First-principles data

crystal  symmetry  system  functional  remark  magnetic moment [μB per atom]  measured
L12 FePt₃  -  -1.5% uniaxial deformation along [110]  r2SCAN meta-GGA  not the ground state  1.2  unstrained FePt3 (disordered fcc, Fm-3m): saturation moment per atom = 1 μB (disordered by cold working, low temperature)
Y₆TiBi₂  P-62m, hexagonal  -  r2SCAN+rVV10  -  0.1  -
CuSeF  C2/m, monoclinic  -  r2SCAN+rVV10  -  0.0  -
Y₁₆Ni₁₅PoO₅₆  R-3m, rhombohedral  -  r2SCAN+U  the magnetic order is undecided  0.0  -
Sr2FeAl3O8  P21  -  r2SCAN meta-GGA  -  0.0  -
ZrTi₂Pd₃  P4/mmm, tetragonal  -  r2SCAN meta-GGA  -  0.0  -
Zr₃O₂N₂I₂  P-3m1, trigonal  -  r2SCAN+rVV10  -  0.0  -
Sr₄RhTi₃O₁₂  C2/m, monoclinic  -  r2SCAN meta-GGA  -  0.1  -